Simulation summary

orthorhombic AgZnGaTe3 [C2221], temperature: 300 by DFT (PBEsol) => largest eigenvalue of the κ_l tensor at 300 K (Peierls–Boltzmann equation, DFT-PBEsol) 3.94 W/m-K, orientation-averaged κ_ph at 300 K with all elements monoisotopic, from PBEsol Boltzmann transport 3.65 W/m-K, τ_4ph⁻¹/τ_tot⁻¹ of heat-carrying modes (300 K, BTE, PBEsol) 19.5 %, phonon mean free path at 50% cumulative lattice thermal conductivity at 300 K (BTE, PBEsol) 154.7 nm, a-axis lattice thermal conductivity at 300 K (BTE, PBEsol) 3.11 W/m-K, κ_ph,b (300 K, PBEsol BTE) 3.82 W/m-K
cubic Tl3O4 [Fd-3m] by r2SCAN meta-GGA => N_6s(E_F) of Tl in states/(eV·Tl atom) 0.21, N_6p(E_F) of Tl in states/(eV·Tl atom) 0.060, N_2p(E_F) of O in states/(eV·O atom) 0.19
Mg2GeSiN4 [Pmn21], O on N's site, site 2a at 0 0.64 0.65, in the growth that favours it most by r2SCAN with HSE06 band edges => formation energy for E_F in the middle of the band gap 1.29 eV
K4Np3S8 [R-3m] by r2SCAN+rVV10 => hole effective mass m_h* in the (001) plane 7.5 m_e, effective mass of holes in the c direction 39 m_e
tetragonal ordered Hg0.5Zn0.5Se [P-4m2], absolute temperature 300 K by r2SCAN+rVV10 => 50% quantile of the κ_L-weighted phonon frequency distribution 50 cm⁻¹, 90% quantile of the κ_L-weighted phonon frequency distribution 103 cm⁻¹
(0001) rhombohedral CsRh4Ge3 surface [R-3m] by r2SCAN+rVV10 => γ_surf 0.53 J/m^2
monoclinic CaCr(PO4)2 [C2/m] by r2SCAN+U => Curie–Weiss temperature 24 K
orthorhombic BaSrCu3AmO7 [Pmm2] by r2SCAN+U => largest magnetic moment from the spin density integrated over an atomic sphere 5.08 μ_B
ilmenite NaSbO3 [R-3], holes by r2SCAN+SOC (remark: The holes are so heavy that they may hop rather than move in bands, which the calculation assumes) => Seebeck coefficient (1e+18 cm⁻³ doping, 300 K) 820 uV/K, Seebeck coefficient (1e+19 cm⁻³ doping, 300 K) 621 uV/K, Seebeck coefficient (1e+20 cm⁻³ doping, 300 K) 423 uV/K, Seebeck coefficient (1e+21 cm⁻³ doping, 300 K) 227 uV/K
tetragonal BiZnO2F [P4mm], electrons by r2SCAN+SOC => Seebeck coefficient (1e+18 cm⁻³ doping, 900 K) -539 uV/K, Seebeck coefficient (1e+19 cm⁻³ doping, 900 K) -343 uV/K, Seebeck coefficient (1e+20 cm⁻³ doping, 900 K) -157 uV/K
tetragonal Cs3Cu2I [P4/mmm], with the lattice vectors of Cs3Au2I by MACE-MPA-0+D3(BJ) (machine-learned potential) => C44 5.27 GPa, Hill-averaged Poisson ratio 0.267, longitudinal sound velocity v_l (polycrystalline) 2.045 km/s, transverse sound velocity v_t of the polycrystalline aggregate 1.154 km/s, Debye characteristic temperature from elastic data 111.3 K
SrZrAsPO8 [Cm] by HSE06+BSE => lowest direct exciton binding energy 1.064 eV, E_opt (first bright exciton) 4.625 eV, index of refraction at 589 nm (excitons included) 1.834
monoclinic V5W5Cr2 [C2/m] by r2SCAN meta-GGA => V 3d orbital occupancy per atom 3.9, E_F-referenced center of mass of the occupied V 3d partial DOS -1.60 eV, W 5d orbital occupancy per atom 5.1, E_F-referenced center of mass of the occupied W 5d partial DOS -2.52 eV, Cr 3d orbital occupancy per atom 5.2, E_F-referenced center of mass of the occupied Cr 3d partial DOS -1.61 eV
rhombohedral CaHf4(PO4)6 [R-3], absolute temperature 300 K by r2SCAN meta-GGA => cutoff frequency for 50% of the phonon heat transport in 100 nm grains 54 cm⁻¹
monoclinic CsAgZnI4 [P21/m] by r2SCAN+rVV10 => average Bader charge of Cs 0.84 e, average Bader charge of Ag 0.36 e, average Bader charge of Zn 0.82 e, average Bader charge of I -0.50 e
tetragonal Ag5Te4 [I4/m] by r2SCAN meta-GGA => V/N 24.6 Å³/atom
cubic TiV2Mo [Fm-3m], with the lattice vectors of TiNb2Mo by r2SCAN meta-GGA (remark: doubtful) => near-Fermi-level density of states (DOS, window half-width ≈ 0.2 eV) 0.718 states/eV per atom, average electron speed at the Fermi level 3.717 10⁵ m/s, spin polarization ratio near the Fermi energy -35.18 %, maximum local spin moment 1.835 μ_B
(110) α-ZnP2O6 surface, outermost layer O, subsurface P, from the bulk band edges by HSE06 hybrid DFT => VBM depth below vacuum 11.50 eV
rhombohedral Na4Tl3InO8 [R-3m] by r2SCAN meta-GGA => mean Bader basin volume V_Bader of Na 8.1 Å3, mean Bader basin volume V_Bader of Tl 15.7 Å3, mean Bader basin volume V_Bader of In 12.1 Å3, mean Bader basin volume V_Bader of O 14.9 Å3
monoclinic V3O4F2 [Pc] by r2SCAN+U => shear modulus 84.0 GPa, elastic modulus 218 GPa, Poisson's coefficient ν 0.30, ρ 4.43 g/cm^3, inverse volume compressibility 178 GPa, A^U 0.93
orthorhombic CaSc2O4(100) with a hexagonal WS2(0001) overlayer by r2SCAN+rVV10 => work of separation W_sep 0.425 J/m^2, shortest interfacial contact distance 3.04 Å, interfacial dipole shift 0.279 eV
orthorhombic Ba2GaTiTe5 [Cmc21] by r2SCAN+rVV10 => formation energy from the elements -1.27 eV per atom
monoclinic In2CrZr2Se6 [C2/m] by r2SCAN+rVV10 => single-crystal elastic constant C44 8.2 GPa, single-crystal elastic constant C55 24.0 GPa, single-crystal elastic constant C66 14.8 GPa, single-crystal elastic constant C15 -11.7 GPa, single-crystal elastic constant C25 5.9 GPa, single-crystal elastic constant C35 -1.2 GPa
monoclinic Cs2TlSbBr6 [P21/c] by r2SCAN+rVV10 => Cs 5p orbital occupancy per atom 6.0, mean energy of the filled cesium 5p states measured from the valence band edge -8.21 eV, Tl 6s orbital occupancy per atom 1.9, mean energy of the filled thallium 6s states measured from the valence band edge -4.56 eV, Tl 6p orbital occupancy per atom 0.9, Sb 5s orbital occupancy per atom 2.0
monoclinic HfO2 [P21/c], S on O's site next to Y on Hf's site by HSE06 hybrid DFT (remark: a level of S_O–Y_Hf may be missing; shallow levels aren't counted) => q_min (most negative stable charge) -1 e
P4/nmm BiOI(001) on F-43m GaAs(100) by r2SCAN+rVV10 => work of separation W_sep 0.34 J/m^2, shortest interfacial contact distance 3.34 Å
MgPSeS2 [C2/m], F on S's site, in the growth that favours it most by r2SCAN+rVV10 with HSE06 band edges => E_f(q = +1, E_F = E_VBM) 0.70 eV, E_f(q = 0, E_F = E_VBM) 1.55 eV, E_f(q = -1, E_F = E_VBM) 2.78 eV
rhombohedral LaPt5Sb [R-3] by r2SCAN meta-GGA => reflectivity for light of wavelength 450 nm 56 %, reflectivity for light of wavelength 550 nm 57 %, reflectivity for light of wavelength 633 nm 59 %, reflectivity for light of wavelength 650 nm 59 %
rhombohedral GaSn2Bi [R3m] by r2SCAN+rVV10 => reflectivity for light of wavelength 450 nm 79 %, reflectivity for light of wavelength 550 nm 70 %, reflectivity for light of wavelength 633 nm 74 %, reflectivity for light of wavelength 650 nm 74 %
tetragonal TiPt12Ga3 [P4/mmm] by r2SCAN meta-GGA => main component V_zz of the EFG tensor at Ti 0.23 ×10²¹ V/m², Ti quadrupolar asymmetry parameter η_Q 0.00, magnitude of e²qQ/h at the Ti site 1.39 MHz, highest nuclear quadrupole resonance frequency of titanium 0.297 MHz
trigonal B2PSb [P3m1] by DFT (PBEsol) => formation energy from the elements 0.13 eV per atom
monoclinic LiV6O13 [C2/m] by r2SCAN meta-GGA => Curie point 242 K, molecular-field ordering temperature 521 K, Curie–Weiss temperature 432 K, spin wave (SW) bandwidth W_SW 959 meV